compound, space group, system, method, remark, result
ordered Sr₀.₂₅Ca₀.₇₅O, Pm3̄m, (001) in-plane biaxial strain of +2%, r2SCAN+D3(BJ)-ATM, -, frequency of the lowest Γ-point optical mode (negative values denote imaginary frequencies) 141.6 cm⁻¹; mean electronic dielectric constant ε∞ 3.520; orientationally averaged refractive index in the long-wavelength limit 1.876; birefringence n∥ − n⊥ relative to the optic axis 0.006
CHO, P1̄, -, r2SCAN+rVV10, -, formation energy relative to the convex hull 108 meV atom⁻¹; cohesive energy (E_coh) 5.07 eV atom⁻¹; density 1.80 g cm⁻³
Sc₄AgNi₂Zn, R3̄m, -, PBEsol, -, bulk modulus K 102 GPa
SrPt2ZnAl, I-4m2, -, r²SCAN, -, orbital-resolved DOS at EF for Sr 4d (eV⁻¹ per Sr atom) 0.34; orbital-resolved DOS at EF for Pt 5d (eV⁻¹ per Pt atom) 0.22; orbital-resolved DOS at EF for Zn 3d (eV⁻¹ per Zn atom) 0.009; orbital-resolved DOS at EF for Al 3p (eV⁻¹ per Al atom) 0.53
ordered Cd₀.₅Zn₀.₅Te, R3m, "(011̄8)-oriented surface, Te-terminated, with CdZnTe beneath, from the bulk band edges", r2SCAN+rVV10, -, surface ionization energy 5.42 eV
La2O2Te, I4/mmm, electrons, HSE06 + SOC, -, thermoelectric power at 600 K and a carrier density of 1e+18 cm⁻³ -784 μV K⁻¹; thermoelectric power at 600 K and a carrier density of 1e+19 cm⁻³ -586 μV K⁻¹; thermoelectric power at 600 K and a carrier density of 1e+20 cm⁻³ -388 μV K⁻¹; thermoelectric power at 600 K and a carrier density of 1e+21 cm⁻³ -189 μV K⁻¹
Sr2Pb, Pnma, electrons, HSE06 + SOC, -, (S²σ/τ)_max at T = 600 K 27 ×10¹⁰ W/(m K² s); (S²σ/τ)_max at T = 900 K 46 ×10¹⁰ W/(m K² s)
Mn₂CrSi, I4/mmm, -, LDA, doubtful, density of states N(E) averaged over approximately EF ± 0.2 eV 1.248 states/eV per atom; electron spin polarization in an energy window around EF 27.86 %; Hill shear modulus 62.40 GPa; Young's modulus (Voigt–Reuss–Hill average) 173.1 GPa; elastic tensor component C11 385.9 GPa; elastic tensor component C12 162.4 GPa
GeP2S6, R3, -, r2SCAN+rVV10, -, average on-site IFC (Ge) 132 N/m; average on-site IFC (P) 362 N/m; average on-site IFC (S) 152 N/m
Tl₂NpI₄Br₂, C2/m, -, r2SCAN+U, -, magnitude of the Np spin magnetic moment with spin-orbit coupling 2.89 Bohr magnetons
TiVSi, Pnma, -, r²SCAN, -, average imaginary part of the interband relative permittivity (800–2500 nm) 34
Li₂NaTa₃O₉, P3̄m1, -, HSE06, -, density 6.556 g cm⁻³; average nearest-neighbor distance ⟨dNN⟩ 2.031 Å; a 5.530 Å; c lattice constant 6.922 Å; average distance from the Li site to its 12 nearest neighbors 2.741 Å